{"compound": "tetragonal Mn3FeIrPd3", "space_group": "P4mm", "method": "r2SCAN", "conventional cell volume (Z = 1) [Å³]": 114.3, "volume per atom [Å³]": 14.29}
{"compound": "tetragonal niobium nitride", "space_group": "I4_1md", "method": "PBEsol", "conventional cell volume (Z = 4) [Å³]": 85.22}
{"compound": "tetragonal Co6Cd2CN", "space_group": "P4/mmm", "method": "SevenNet-0 (machine-learned potential)", "conventional cell volume (10 atoms) [Å³]": 111.0}
{"compound": "tetragonal FePd4Ni4", "space_group": "I4/mmm", "method": "EAM (force field)", "conventional cell volume [Å³]": 233.0, "number of formula units Z": 2, "volume per atom [Å³]": 12.95}
{"compound": "orthorhombic Ba2ZrSi2O8", "space_group": "Immm", "method": "r2SCAN", "conventional cell volume (Z = 4) [Å³]": 792.0, "volume per atom [Å³]": 15.23}
{"compound": "tetragonal BaSrGe2O6", "space_group": "P4/mmm", "method": "rigid-ion Morse (force field)", "conventional cell volume [Å³]": 116.2, "number of formula units Z": 1}
{"compound": "triclinic C14H15BrINO2", "space_group": "P-1", "method": "r2SCAN+rVV10", "conventional cell volume [Å³]": 685.4, "number of formula units Z": 2}
{"compound": "tetragonal Y4Co3Ga16", "space_group": "P4/mmm", "method": "PBE", "conventional cell volume [Å³]": 405.5, "number of formula units Z": 1}
{"compound": "cubic thorium", "space_group": "Fm-3m", "method": "r2SCAN", "conventional cell volume (4 atoms) [Å³]": 128.0}
{"compound": "C16 Zr2Ni", "space_group": "I4/mcm", "method": "r2SCANh", "conventional cell volume [Å³]": 219.5, "number of atoms in the cell": 12}
{"compound": "YRh2Ga2C", "space_group": "Fmmm", "method": "HSE06", "conventional cell volume [Å³]": 402.4, "number of atoms in the cell": 24}
{"compound": "cubic FeGa", "space_group": "Pm-3m", "method": "r2SCAN", "conventional cell volume (2 atoms) [Å³]": 25.30, "volume per atom [Å³]": 12.65}
{"compound": "CuAu-ordered InGaSb2", "space_group": "P-4m2", "method": "PBE", "conventional cell volume [Å³]": 134.5, "number of formula units Z": 1}
{"compound": "tetragonal ordered Cs0.25Li0.75Cl", "space_group": "I-4m2", "method": "r2SCAN", "conventional cell volume (16 atoms) [Å³]": 385.1}
{"compound": "K2CdSnO4", "space_group": "P2/c", "method": "r2SCAN+rVV10", "conventional cell volume [Å³]": 230.6, "number of formula units Z": 2}
{"compound": "KAu5", "space_group": "P6/mmm", "method": "r2SCAN", "conventional cell volume (6 atoms) [Å³]": 128.3, "volume per atom [Å³]": 21.39}